According to r2SCAN with HSE06 band edges, a Ge_P center in 2-manganese tetraphosphide (P-1, triclinic) (Wyckoff position 2i (0.4, 0.3, 0.96), at the chemical potential limit that most favours the defect) has a formation energy (charge 0, Fermi level at VBM) of 1.42 eV and a formation energy (charge -1, Fermi level at VBM) of 1.45 eV.
At the r2SCAN with HSE06 band edges level, a Va_Sn center in Cu4CdZnSn2S8 (P-42m, tetragonal) (defect at 1d (0.5, 0.5, 0), synthesis conditions under which it forms most readily) shows a formation energy (charge 0, Fermi level at VBM) of 3.72 eV, a formation energy (charge -2, Fermi level at VBM) of 5.66 eV and a formation energy (charge -4, Fermi level at VBM) of 8.22 eV.